1. LiHg2TlS4 in No. 121: PBEsol+D3(BJ) bulk modulus B 50 GPa
2. Zr5NbRh4 in No. 123: r2SCAN meta-GGA Nb-site Vzz 10.1 ×10²¹ V/m², asymmetry parameter of the electric field gradient at Nb 0.00, unsigned quadrupole coupling constant (QCC) of Nb 77.9 MHz, highest pure quadrupole resonance frequency of niobium 13.0 MHz
3. ordered Rb0.5Na0.5Br in No. 166: r2SCAN+rVV10 electron effective mass for density of states calculations 0.36 m_e, effective density of states in the conduction band at 300 K 5.4e+18 cm⁻³, energy separation to the next conduction band 2.02 eV, mh* 3.3 m_e, density-of-states mass md* for holes 4.2 m_e, 300 K effective density of valence-band states NV 2.2e+20 cm⁻³
4. AlRuO4 in P21/c: r2SCAN meta-GGA average vibrational frequency of the aluminum atoms 376 cm^-1, average vibrational frequency of the ruthenium atoms 270 cm^-1, average vibrational frequency of the oxygen atoms 496 cm^-1
5. W2Mo2CrN5 in No. 156, under uniaxial strain of -1.5% in the [0001] direction: r2SCAN meta-GGA length of lattice vector a 2.854 Å, unit cell dimension c 13.82 Å, ρ_calc 11.61 g/cm³, mean distance to the closest neighbouring atom 2.131 Å, shortest N–neighbor distance in the first coordination shell 2.062 Å, longest N–X distance (X = first-shell neighbor) 2.210 Å
6. BiZn2IrO8 in Cmmm: r2SCAN meta-GGA Bi-site Vzz 51.5 ×10²¹ V/m², asymmetry parameter of the electric field gradient at Bi 0.91, unsigned quadrupole coupling constant (QCC) of Bi 526 MHz, highest pure quadrupole resonance frequency of bismuth 81.5 MHz, Zn-site Vzz -2.79 ×10²¹ V/m², asymmetry parameter of the electric field gradient at Zn 0.98
7. AlPSe3S in No. 1, (1-11) surface, half a layer of Se termination above AlP, from the bulk band edges: HSE06 hybrid DFT surface IP 7.53 eV
8. α-MnS in Fm-3m: BEEF-vdW (remark: in its own antiferromagnetic order) net spin moment 0.00 Bohr magnetons per atom